Simulation summary

According to r2SCAN, rhombohedral Y2Pd6B in R-3m has a cell volume per atom of 16.2 Å^3/atom.
According to r2SCAN, MgZn2-type TbOs2 has an interband imaginary permittivity ε″ at 3 eV of 19 and an interband imaginary permittivity ε″ at 5 eV of 11.
According to r²SCAN+U shifted to the HSE06 gap, trigonal FePtSbO6 in P-31c has a calculated absorption onset energy minus bandgap of 0.08 eV, an energy at which direct absorption first reaches 10 per micrometre of 2.94 eV, a direct contribution to the absorption coefficient at 589 nm of 0.00 per μm and a η_max of an ideal 0.5 μm thick solar cell (direct transitions only) of 7.3 %.
At the PBEsol+D3(BJ) level, tetragonal ordered MgSe0.2Te0.8 in I-4m2 shows a lowest optical phonon frequency at Γ (imaginary shown as negative) of 31.42 cm-1.
At the r²SCAN+rVV10 with HSE06 band edges level, a Se monovacancy (V(Se)) in NaCl-type barium monoselenide (remark: further charges may be stable) shows a (+2/+1) double donor level above the valence band of 1.44 eV, a (+2/+1) double donor level below the conduction band of 1.37 eV, a (+1/0) donor level above the valence band of 2.71 eV and a (+1/0) donor level below the conduction band of 0.10 eV.
At the r2SCAN level, tetragonal Zr2TiPd4Sb4 in I-42m shows an energy above the convex hull of 6 meV/atom, a cohesive energy per atom of 4.64 eV atom⁻¹, a volumetric mass density of 7.73 g cm⁻³ and a ΔHf (incl. SOC) of -0.764 eV atom⁻¹.
According to r2SCAN, tetragonal ScMgPd2 in P4/mmm has a Sc 3d PDOS at EF (states/eV/Sc atom) of 0.55 and a Pd 4d PDOS at EF (states/eV/Pd atom) of 0.17.
According to r2SCAN, cubic LiMgPtAl in F-43m has an occupation n_5d per Pt atom of 9.3, an EF-referenced center of mass of the occupied Pt 5d partial DOS of -3.78 eV, an occupation n_3p per Al atom of 2.9 and an EF-referenced center of mass of the occupied Al 3p partial DOS of -3.03 eV.
According to r²SCAN+rVV10, La4ScTe5 in I4/mmm has a cell volume per atom of 32.2 Å^3/atom.
At the r²SCAN+SOC level, electrons in Cu2ZrS3 in C2/m (remark: The undoped crystal's own electrons and holes change the coefficient by 10 μV/K or more up to 10¹⁸ per cm³ at 600 K and up to 10¹⁹ at 900 K, and the second set's often at heavier doping and lower temperature too. Those values hang on the gap, and on giving electrons and holes the same relaxation time. r2SCAN usually makes a gap too narrow) shows an absolute Seebeck coefficient S(T = 900 K) at doping level N = 1e+18 cm⁻³ of -230 uV/K, an absolute Seebeck coefficient S(T = 900 K) at doping level N = 1e+19 cm⁻³ of -374 uV/K, an absolute Seebeck coefficient S(T = 900 K) at doping level N = 1e+20 cm⁻³ of -253 uV/K and an absolute Seebeck coefficient S(T = 900 K) at doping level N = 1e+21 cm⁻³ of -78 uV/K.
At the r2SCAN level, orthorhombic Ag6Ni2RhAu3 in Cmmm shows a volumetric mass density of 12.69 g cm⁻³, an average distance from each atom to its closest neighbor of 2.728 Å, a lattice parameter along the a axis of 3.955 Å, a unit cell dimension b of 11.93 Å, a length of lattice vector c of 8.087 Å and a mean separation ⟨d⟩ between nickel and its 12 closest neighbors of 2.760 Å.
According to r²SCAN+rVV10, monoclinic LiCl·2H2O in P2_1/c has an energy above the convex hull of 0.0 meV/atom, a cohesive energy per atom of 3.60 eV atom⁻¹ and a volumetric mass density of 1.70 g cm⁻³.
At the r2SCAN level, a neutral N vacancy in Ca2CrN3 in P-1 (site 2i at 0.31 0.9 0.49, N-rich) shows a formation energy before relaxation of 3.26 eV and a net magnetic moment change Δμ of 1 μ_B.
At the HSE06 level, rhombohedral La2MgSiO6 in R-3 shows an ε∞ of 4.14, an optical index n of 2.03, an optical anisotropy Δn of 0.014, a normal-incidence reflectance below the band gap of 0.116 and an αe of 13.5 Å³ per formula unit.
According to PET-MAD-S 1.6 (machine-learned potential), Zr3HfCN3 in Amm2 (remark: without LO-TO splitting) has a highest-frequency Γ mode without LO–TO splitting of 582 cm-1.
According to r2SCAN, orthorhombic LaYRhGa in Amm2 has an average Bader volume of La of 24.3 Å^3, an average Bader volume of Y of 17.7 Å^3, an average Bader volume of Rh of 28.6 Å^3 and an average Bader volume of Ga of 26.4 Å^3.
According to r²SCAN+U, monoclinic Y2MgMnO6 in P2_1/c has a total magnetic moment per atom of 0.30 μB per atom.
At the AFQMC on cohesion (with the RPA's size correction) level, chalcopyrite-type zinc tin diphosphide shows an atomisation energy per atom calculated with AFQMC of 3.222 eV atom⁻¹ and a fraction of the cohesive energy due to electron correlation of 53 %.
At the r²SCAN+rVV10 level, C15H15I2NO4S2 in P-1 shows a shortest C–H bond length of 1.09 Å, a shortest C–O bond length of 1.35 Å, a nearest-neighbour C–C distance of 1.37 Å, a shortest C–N bond length of 1.45 Å, a shortest C–S bond length of 1.72 Å and a shortest C–I bond length of 2.06 Å.
According to r2SCAN, monoclinic La3Ga4Si4 in C2/m has a real permittivity ε′ at 633 nm of -2.1 and an imaginary part of the dielectric function at 633 nm of 20.
At the r²SCAN+rVV10 level, triclinic C13H14ClN3O3Pt in P-1 shows an energy above the convex hull of 241 meV/atom, a cohesive energy per atom of 4.89 eV atom⁻¹, a volumetric mass density of 2.40 g cm⁻³ and a ΔHf (incl. SOC) of -0.221 eV atom⁻¹.
At the r²SCAN with HSE06 band edges level, interstitial H in Ba4Sn3O10 in I4/mmm (in the growth that favours it most) shows a defect formation energy at the valence band maximum (q = +1) of -1.57 eV, a defect formation energy at the valence band maximum (q = 0) of 1.54 eV and a defect formation energy at the valence band maximum (q = -1) of 5.35 eV.
According to r2SCAN, hexagonal Bi3(TeO6)(BO3) in P6_3 has an average phonon frequency of the Bi atoms of 101 cm-1, an average phonon frequency of the B atoms of 892 cm-1, an average phonon frequency of the Te atoms of 250 cm-1 and an average phonon frequency of the O atoms of 429 cm-1.
At the r2SCAN level, rhombohedral Rb2LiAg3F12 in R-3 shows a magnitude of CQ(Li) of 0.024 MHz, a position of the highest-frequency peak in the lithium NQR spectrum of 0.012 MHz, a main component Vzz of the EFG tensor at Ag of -21.3 ×10²¹ V/m² and an asymmetry parameter of the electric field gradient at Ag of 0.07.